First-principles data

Crystal; Space group; System; Theory; Remark; E_sol relative to the pure solute element [eV]
ε-Ag3Sn; #59; dilute Cu dopant; r2SCAN meta-GGA; "it replaces Ag; with a chemical potential of 0.0 eV for the replaced atom"; 0.34
orthorhombic nickel monogermanide; -; dilute Fe dopant; r2SCAN meta-GGA; "it replaces Ni; with a chemical potential of -0.53 eV for the replaced atom"; 0.23